Simulation summary

When VFeRhZn (space group F-43m) is calculated with r²SCAN, the E_form is -0.23 eV atom⁻¹.

We ran r²SCAN on C₆CsMo₃O₆Ti₆ (space group P6̄2m, #189) and found that its E_form is -1.74 eV atom⁻¹.

We ran r2SCAN+U on MgMnF₅ (magnesium manganese fluoride) (space group P2₁/c, #14) and found that its E_form is -3.20 eV atom⁻¹.

We ran r²SCAN on Pd₉Cu₂Te (palladium copper telluride) (space group P4/mmm, #123) and found that its E_form is -0.10 eV atom⁻¹.

We ran r²SCAN on Ti₃CuAl₃Ge₂ (titanium copper aluminum germanide) (space group P6̄2m, #189) and found that its E_form is -0.47 eV atom⁻¹.

When trizinc diarsenide (Zn₃As₂) (space group P4₂/nmc, #137) is calculated with revTPSS, the E_form is -0.04 eV atom⁻¹. In the lab, it shows a formation enthalpy of -136 kJ/mol.

When Co₂AlSi (cobalt aluminum silicide) (space group P4/mmm, #123) is calculated with r²SCAN, the E_form is -0.51 eV atom⁻¹.

When As₂PtS₆Tl₂ (space group P3̄, #147) is calculated with r2SCAN+rVV10, the E_form is -0.35 eV atom⁻¹.

We ran r²SCAN on MgCoSn4 (space group I4/mcm) and found that its E_form is 0.06 eV atom⁻¹.

When C₇H₉CuNO₇P₂ (space group P1̄, #2) is calculated with r2SCAN+rVV10, the E_form is -0.75 eV atom⁻¹.

When Tl2GeTeO6 (space group R3) is calculated with r2SCAN+rVV10, the E_form is -1.33 eV atom⁻¹.

We ran MS1 on silicon(IV) selenide (SiSe₂) (space group Pa3̄, #205) (remark: doubtful: it includes the strain energy of another functional's geometry) and found that its E_form is 0.13 eV atom⁻¹. Experimentally, SiSe2 (phase not stated) has a formation enthalpy of -177.6 kJ/mol (single crystal, 298.15 K, fluorine combustion calorimetry).

When manganese(II) carbodiimide (MnCN₂) (space group P6̄m2, #187) is calculated with r²SCAN, the E_form is -0.33 eV atom⁻¹.

When Sc6As2TeSe3 (space group C2/m) is calculated with r²SCAN, the E_form is -1.68 eV atom⁻¹.

When Pd6PtZn2 (space group P42/mnm) is calculated with r²SCAN, the E_form is -0.32 eV atom⁻¹.

When intermetallic TaAlRu₃ (space group Cmcm, #63) is calculated with r2SCAN+SOC (remark: doubtful: it includes the strain energy of another functional's geometry), the E_form is -0.47 eV atom⁻¹.